rev-vdW-DF2 gives Re2MoS5Te (space group Cm) an atomic volume of 19.2 Å³/atom. r2SCAN+SOC gives p-type conduction in Y3ScO6 (space group R-3) (remark: The holes are so heavy that they may hop rather than move in bands, which the calculation assumes) a Seebeck coefficient α for a doping density of 1e+18/cm³ at 900 K of 879 uV/K, a Seebeck coefficient α for a doping density of 1e+19/cm³ at 900 K of 681 uV/K, a Seebeck coefficient α for a doping density of 1e+20/cm³ at 900 K of 482 uV/K and a Seebeck coefficient α for a doping density of 1e+21/cm³ at 900 K of 284 uV/K. r2SCAN with HSE06 band edges predicts that Ba vacancy in BaBiSbO6 (space group P-31c) (in equilibrium with the phases into which the crystal would decompose) has a formation energy ΔE_f with the Fermi level at the center of the bandgap of 5.04 eV. r2SCAN meta-GGA predicts that Sr6GaRu2O12 (space group C2/m) has a saturation magnetisation μ_0M_s of 0.20 T and a spin polarisation at the Fermi level of -100 %. r2SCAN+rVV10 gives Ca3Ge2As4 (space group P21/c) a heat of formation of -0.94 eV per atom. DD-RSH-CAM predicts that a N_i center in wurtzite-derived BeSiN2 has an E(0/-1) - E_VBM of 4.06 eV, an E_CBM - E(0/-1) of 3.44 eV, an E(-1/-3) - E_VBM of 6.10 eV and an E_CBM - E(-1/-3) of 1.41 eV. r2SCAN meta-GGA gives LaAu2In3 (space group C2/m) a L* of 84, an a* (CIELAB colour) of 0.00, a CIELAB b* of 4 and a CIELAB chroma C* of 4. DFT (PBEsol) predicts that HfMnRu2 (space group P4/mmm) has a polycrystalline longitudinal elastic wave velocity v_l of 5.425 km s⁻¹, a transverse elastic wave velocity in the polycrystal of 2.978 km s⁻¹ and a Debye temperature from elastic constants of 402.8 K.